Calculated properties

Crystal & Symmetry & Theory & Result \\
\hline
monoclinic Na2BeB2O5 & #15 & r2SCAN & cell volume 410.8 Å³; number of atoms in the cell 40 \\
hexagonal LuHAt2 & #194 & PET-MAD-S 1.6+D3(BJ) (machine-learned potential) & cell volume 214.7 Å³; number of formula units Z 2 \\
hexagonal MgSc2C2 (magnesium scandium carbide) & #187 & MACE-MPA-0 (machine-learned potential) & cell volume (Z = 1) 75.44 Å³ \\
cubic intermetallic TaAu3 & #221 & MS2 & cell volume 68.76 Å³; number of formula units Z 1 \\
Y3HfZr2P6 & C2/m & r2SCAN & cell volume 487.4 Å³; number of atoms in the cell 24 \\
orthorhombic SiO2 & #71 & r2SCAN & cell volume 3165 Å³; number of atoms in the cell 144 \\
monoclinic Ag5InTe6 (silver indium telluride) & #12 & r²SCAN+rVV10 & cell volume (24 atoms) 607.9 Å³; volume per atom 25.33 Å³ \\
tetragonal intermetallic MnNiZn2 & #139 & r2SCAN & cell volume (8 atoms) 102.0 Å³; volume per atom 12.75 Å³ \\